{"compound": "orthorhombic LuLaO3", "system": "La 3d core electrons, reference: fcc lanthanum, in space group 225", "method": "r²SCAN", "initial-state contribution to the core-level shift [eV]": -3.04}